Computed values

Calculations on tetragonal ZnCoY<sub>2</sub>C [P4/mmm] with DFT (r2SCAN) yield a unscreened plasma energy of free electrons of 3.16 eV, a least unscreened plasma energy over polarisations of 2.95 eV, a lowest plasmon of 14.55 eV, a sunlight absorbed by an opaque piece of 48 %, a daylight through a 10 nm film of 26 % and a width of hyperbolic range of 0.00 eV.
Calculations on WPt12Ga3 [P4/mmm] with DFT (r2SCAN) yield a plasma frequency of 2.42 eV, a rms Fermi velocity of 2.61 ×10⁵ m/s, a resistivity times mean free path of 23.7 ×10⁻¹⁶ Ω m², a lowest plasma frequency of 1.73 eV, a highest plasma frequency of 2.71 eV and a resistivity times mean free path along best axis of 19.0 ×10⁻¹⁶ Ω m².
With r2SCAN+U, we obtain for AgCoRhF6 [P312] (at 600 K) a median speed (heat carriers along the worst direction) of 1.2 km/s and a median lifetime (heat carriers along the worst direction) of 2.4 ps.
Calculations on a (0 0 1)-oriented orthorhombic Al<sub>5</sub>Co<sub>6</sub>Fe surface [Cmmm] (half a plane of Al termination above 3 Co) with DFT (r2SCAN) yield a work function of 3.73 eV.
Calculations on trigonal Pt<sub>2</sub>VS<sub>6</sub> [P-3m1] (under 2 GPa pressure) with rev-vdW-DF2 yield a volume of 17.3 Å³ per atom.
Calculations on rhombohedral AlPt<sub>3</sub>B [R-3c] with DFT (r2SCAN) yield a theoretical band gap with spin-orbit coupling of 0.00 eV.
With r2SCAN+D3(BJ), we obtain for trigonal ordered Ga<sub>0.625</sub>Al<sub>0.375</sub>Te<sub>0.125</sub>Se<sub>0.875</sub> [P3m1] a lowest optical phonon at the zone centre (negative if imaginary) of 12.36 cm⁻¹.
With PET-MAD-S 1.6 (machine-learned potential), we obtain for SrPt4Ag [F-43m] a lowest optical phonon at the zone centre (negative if imaginary) of 66.09 cm⁻¹.
Calculations on Cs2Se2Zn [Ibam, orthorhombic] with hybrid DFT (HSE06) yield a theoretical least direct gap of 3.36 eV and a theoretical band gap with spin-orbit coupling of 3.20 eV.
With r2SCAN+rVV10, we obtain for ZnCl2 [P42/nmc] (at 300 K) a frequency below which heat is carried in 100 nm grains (50%) of 60 cm-1 and a frequency below which heat is carried in 100 nm grains (90%) of 106 cm-1.
With r2SCAN+rVV10, we obtain for SrNdAgSe2S [Cmcm] a mean electron effective mass of 0.67 electron masses.
With r2SCAN+rVV10, we obtain for trigonal Se (10-10)/hexagonal LiNbO<sub>2</sub> (0001) a work of separation of 0.67 J/m², a shortest distance across of 2.64 Å and an interface dipole of 2.87 eV.
With DFT (r2SCAN), we obtain for AgBiSn2S4 [P2/m] a resistivity times mean free path along worst axis of 265 ×10⁻¹⁶ Ω m².
Calculations on hexagonal Zn<sub>2</sub>Ni<sub>3</sub>Sr [P6/mmm] with DFT (r2SCAN) yield an interband ε2 (3 eV) of 10 and an interband ε2 (5 eV) of 4.8.
Calculations on CsCd5Cl11 [C2/m] with r2SCAN+rVV10 yield a mean Bader charge (Cs) of 0.88 e, a mean Bader charge (Cd) of 1.20 e and a mean Bader charge (Cl) of -0.63 e.
With r2SCAN+rVV10, we obtain for triclinic C<sub>16</sub>H<sub>19</sub>CrS<sub>2</sub> [P-1] a nearest neighbours (C–H) of 1.08 Å, a nearest neighbours (C–C) of 1.39 Å, a nearest neighbours (C–S) of 1.75 Å and a nearest neighbours (Cr–C) of 2.21 Å.